Calculated properties

PBEsol run on orthorhombic IrFe5 [Cmmm] finished: cell volume (Z = 2) = 141.2 Å³, volume per atom = 11.76 Å³
PBEsol run on trigonal Al3InN2As2 [P3m1] finished: cell volume = 138.6 Å³, number of formula units Z = 1
GFN1-xTB (tight binding) run on orthorhombic AlB3As4 [Imm2] (remark: doubtful: it relaxed to a cell whose proportions differ from the given one's by over 8%) finished: cell volume = 267.3 Å³, number of atoms in the cell = 16
revPBE run on orthorhombic CdSb (cadmium antimonide) [Pbca] finished: cell volume = 499.5 Å³, number of formula units Z = 8
PET-OMat-S (machine-learned potential) run on tetragonal Mg2PdIr2MnTi2 [P-4m2] finished: cell volume (8 atoms) = 119.2 Å³, volume per atom = 14.90 Å³
LDA run on tetragonal NiO (nickel oxide) [P4_2/mmc] finished: cell volume (4 atoms) = 37.21 Å³, volume per atom = 9.303 Å³
AM05 run on monoclinic SrV2O6 (strontium metavanadate) [C2/m] finished: cell volume = 273.7 Å³, number of atoms in the cell = 18, volume per atom = 15.21 Å³
SevenNet-0 (machine-learned potential) run on monoclinic CdPb3SSe3 [Cm] finished: cell volume = 443.0 Å³, number of formula units Z = 2, volume per atom = 27.69 Å³
r2SCAN+rVV10 run on monoclinic C9H13NO6S [P2_1] finished: cell volume = 549.6 Å³, number of atoms in the cell = 60, volume per atom = 9.160 Å³
vdW-DF3-opt2 run on trigonal Mo2HfSi2C5 [P3m1] finished: cell volume (Z = 1) = 123.4 Å³
r2SCAN run on ThSiTe [I4/mmm] finished: cell volume (12 atoms) = 322.8 Å³
r2SCAN+rVV10 run on monoclinic ScNa3Sb2Se6 [C2/m] finished: cell volume (Z = 2) = 587.3 Å³